DFT results

Task: estimate the r2SCAN meta-GGA result for HfSb in P2_13, no. 198.
Answer: share of sunlight that a flat surface absorbs 50 %, plasmonic quality −ε1/ε2 at 633 nm 0.00, reflectance at 633 nm 48 %, transmittance of daylight through a film 10 nm thick 25 %, contrast of the reflectance between polarisations at 633 nm 0 points and ratio of the second-greatest to the greatest of the three principal plasma energies 1

Q: What does r2SCAN+rVV10 give for As2BaBe in I4/mmm, no. 139?
A: The share of sunlight that a flat surface absorbs is 53 %, the plasmonic quality −ε1/ε2 at 555 nm is 0.00, the reflectance at 555 nm is 31 % and the contrast of the reflectance between polarisations at 555 nm is 3 points.

Q: What does r2SCAN meta-GGA give for Al3Ga2Sc in P4/mmm, no. 123?
A: The share of sunlight that a flat surface absorbs is 26 %, the plasmonic quality −ε1/ε2 at 633 nm is 0.38, the reflectance at 633 nm is 70 %, the transmittance of daylight through a film 10 nm thick is 10 %, the contrast of the reflectance between polarisations at 633 nm is 4 points and the ratio of the second-greatest to the greatest of the three principal plasma energies is 1.

Q: What does r2SCAN+rVV10 give for LiBa2Bi3 in I4mm?
A: The share of sunlight that a flat surface absorbs is 46 %, the plasmonic quality −ε1/ε2 at 1064 nm is 3.67, the reflectance at 1064 nm is 71 %, the transmittance of daylight through a film 10 nm thick is 64 % and the contrast of the reflectance between polarisations at 1064 nm is 65 points.

Task: estimate the r2SCAN+rVV10 result for Cu3LiP4Sc2 in P3m1, no. 156.
Answer: share of sunlight that a flat surface absorbs 53 %, plasmonic quality −ε1/ε2 at 1550 nm 1.89, reflectance at 1550 nm 86 % and contrast of the reflectance between polarisations at 1550 nm 9 points

Q: What does r2SCAN meta-GGA give for Al4Cu5Si in C2/m, no. 12?
A: The share of sunlight that a flat surface absorbs is 34 %, the plasmonic quality −ε1/ε2 at 532 nm is 0.19, the reflectance at 532 nm is 61 %, the transmittance of daylight through a film 10 nm thick is 17 %, the contrast of the reflectance between polarisations at 532 nm is 7 points and the ratio of the second-greatest to the greatest of the three principal plasma energies is 0.84.

Task: estimate the r2SCAN meta-GGA result for AlGeMg in P4/nmm, no. 129.
Answer: share of sunlight that a flat surface absorbs 33 %, plasmonic quality −ε1/ε2 at 300 nm 1.25, reflectance at 300 nm 73 %, transmittance of daylight through a film 10 nm thick 29 %, contrast of the reflectance between polarisations at 300 nm 1 points and ratio of the second-greatest to the greatest of the three principal plasma energies 1

Q: What does r2SCAN+rVV10 give for Na5Sb4 in I4/mmm, no. 139?
A: The share of sunlight that a flat surface absorbs is 26 %, the plasmonic quality −ε1/ε2 at 555 nm is 5.01, the reflectance at 555 nm is 70 % and the contrast of the reflectance between polarisations at 555 nm is 76 points.

Task: estimate the r2SCAN+rVV10 result for ZrTe in P63/mmc.
Answer: share of sunlight that a flat surface absorbs 50 %, plasmonic quality −ε1/ε2 at 633 nm 0.00, reflectance at 633 nm 44 %, transmittance of daylight through a film 10 nm thick 31 %, contrast of the reflectance between polarisations at 633 nm 7 points and mean ε2 of the transitions between bands from 800 to 2500 nm 29.8

Q: What does r2SCAN meta-GGA give for PtSnSr in Pnma, no. 62?
A: The share of sunlight that a flat surface absorbs is 45 %, the plasmonic quality −ε1/ε2 at 633 nm is 0.26, the reflectance at 633 nm is 51 %, the transmittance of daylight through a film 10 nm thick is 42 %, the contrast of the reflectance between polarisations at 633 nm is 14 points and the mean ε2 of the transitions between bands from 800 to 2500 nm is 34.6.

Q: What does r2SCAN+rVV10 give for NbSbSn in Fmmm, no. 69?
A: The share of sunlight that a flat surface absorbs is 48 %, the plasmonic quality −ε1/ε2 at 633 nm is 0.00 and the reflectance at 633 nm is 50 %.

Q: What does r2SCAN meta-GGA give for BSc2 in R-3m, no. 166?
A: The share of sunlight that a flat surface absorbs is 49 %, the plasmonic quality −ε1/ε2 at 633 nm is 0.13, the reflectance at 633 nm is 49 %, the contrast of the reflectance between polarisations at 633 nm is 6 points and the ratio of the second-greatest to the greatest of the three principal plasma energies is 1.

Task: estimate the r2SCAN+rVV10 result for Au3Lu in Pmmn, no. 59.
Answer: share of sunlight that a flat surface absorbs 35 %, plasmonic quality −ε1/ε2 at 633 nm 0.49 and reflectance at 633 nm 63 %

Task: estimate the r2SCAN meta-GGA result for GeSbTe2 in R-3m, no. 166.
Answer: share of sunlight that a flat surface absorbs 16 %, plasmonic quality −ε1/ε2 at 300 nm 3.26, reflectance at 300 nm 82 %, transmittance of daylight through a film 10 nm thick 16 % and contrast of the reflectance between polarisations at 300 nm 4 points

Q: What does r2SCAN meta-GGA give for C2ScW in R-3m, no. 166?
A: The share of sunlight that a flat surface absorbs is 50 %, the plasmonic quality −ε1/ε2 at 633 nm is 0.00, the reflectance at 633 nm is 42 %, the transmittance of daylight through a film 10 nm thick is 31 %, the contrast of the reflectance between polarisations at 633 nm is 11 points and the ratio of the second-greatest to the greatest of the three principal plasma energies is 1.

Task: estimate the r2SCAN meta-GGA result for Ge2Li2Pt2Zn in Pmm2, no. 25.
Answer: share of sunlight that a flat surface absorbs 25 %, plasmonic quality −ε1/ε2 at 633 nm 2.36, reflectance at 633 nm 82 %, transmittance of daylight through a film 10 nm thick 56 %, contrast of the reflectance between polarisations at 633 nm 4 points and ratio of the second-greatest to the greatest of the three principal plasma energies 0.98

Q: What does r2SCAN meta-GGA give for CaPdSr3 in Pm-3m, no. 221?
A: The share of sunlight that a flat surface absorbs is 34 %, the plasmonic quality −ε1/ε2 at 633 nm is 1.93, the reflectance at 633 nm is 75 %, the transmittance of daylight through a film 10 nm thick is 65 %, the contrast of the reflectance between polarisations at 633 nm is 0 points and the mean ε2 of the transitions between bands from 800 to 2500 nm is 31.0.

Q: What does r2SCAN meta-GGA give for Li2RhSi in F-43m, no. 216?
A: The share of sunlight that a flat surface absorbs is 26 %, the plasmonic quality −ε1/ε2 at 633 nm is 1.27, the reflectance at 633 nm is 71 %, the transmittance of daylight through a film 10 nm thick is 42 %, the contrast of the reflectance between polarisations at 633 nm is 0 points and the mean ε2 of the transitions between bands from 800 to 2500 nm is 24.8.

Task: estimate the r2SCAN meta-GGA result for GaInLi2 in F-43m, no. 216.
Answer: share of sunlight that a flat surface absorbs 42 %, plasmonic quality −ε1/ε2 at 250 nm 2.27, reflectance at 250 nm 77 % and transmittance of daylight through a film 10 nm thick 13 %

Q: What does r2SCAN+rVV10 give for Bi4KLi2Na2 in P4/mmm, no. 123?
A: The share of sunlight that a flat surface absorbs is 29 %, the plasmonic quality −ε1/ε2 at 555 nm is 6.38, the reflectance at 555 nm is 71 % and the contrast of the reflectance between polarisations at 555 nm is 73 points.

Task: estimate the r2SCAN meta-GGA result for 1T-TaSe2 in P-3m1.
Answer: share of sunlight that a flat surface absorbs 55 %, transmittance of daylight through a film 200 nm thick 1 %, reflectance at 633 nm 49 %, plasmonic quality −ε1/ε2 at 633 nm 0.20 and contrast of the reflectance between polarisations at 633 nm 37 points

Q: What does r2SCAN+rVV10 give for KHgSn in P63/mmc?
A: The share of sunlight that a flat surface absorbs is 56 %, the plasmonic quality −ε1/ε2 at 1064 nm is 0.00, the reflectance at 1064 nm is 35 %, the transmittance of daylight through a film 10 nm thick is 24 % and the contrast of the reflectance between polarisations at 1064 nm is 15 points.

Task: estimate the r2SCAN meta-GGA result for AsPdS in Pnma, no. 62.
Answer: share of sunlight that a flat surface absorbs 50 % and transmittance of daylight through a film 200 nm thick 0.0 %

Task: estimate the r2SCAN meta-GGA result for LuSi2 in Cmcm, no. 63.
Answer: share of sunlight that a flat surface absorbs 41 %, plasmonic quality −ε1/ε2 at 633 nm 0.08, reflectance at 633 nm 53 %, contrast of the reflectance between polarisations at 633 nm 7 points and ratio of the second-greatest to the greatest of the three principal plasma energies 0.94